Computed values

When NaCl-type barium oxide (+1.5% shear, axes [001] and [110]) is calculated with WC (remark: doubtful), the CBM effective mass is 0.50 m_0. Experimentally, unstrained BaO (phase not stated) has an electron mass of 0.59 m_e (600 K, Hall mobility).
When BaCeMoN4 (space group P21/m) is calculated with r2SCAN, the CBM effective mass is 23.00 m_0.
When zirconium titanate (space group #13) is calculated with r2SCAN, the CBM effective mass is 2.50 m_0.
We ran r2SCAN on Ba2Ga2TaNbO10 (space group #2) and found that its CBM effective mass is 1.01 m_0.
When ZrTiPd2Sn2 (space group #6) is calculated with r2SCAN, the CBM effective mass is 0.79 m_0.
We ran r2SCAN+rVV10 on platinum(II) sulfate (space group #23) and found that its CBM effective mass is 1.60 m_0.
When silver dicyanamide (space group #62) (-2.4% isotropic strain within the (100) plane) is calculated with r2SCAN (remark: doubtful), the CBM effective mass is 0.68 m_0.
We ran r2SCAN on LiYSSe (space group #160) and found that its CBM effective mass is 0.46 m_0.
We ran r2SCAN+rVV10 on Ba2InTaS6 (space group #14) and found that its CBM effective mass is 0.52 m_0.
We ran r2SCAN on NdP3O9·3H2O (space group #174) and found that its CBM effective mass is 0.54 m_0.